DFT results

KNbO3/PbTiO3 (substrate: KTaO3(001))
functional: a dielectric-dependent hybrid with spin–orbit coupling
barrier height for holes going from the first layer to the second layer: -1.018 eV
calculated bandgap of the first layer: 2.902 eV
calculated bandgap of the second layer: 2.368 eV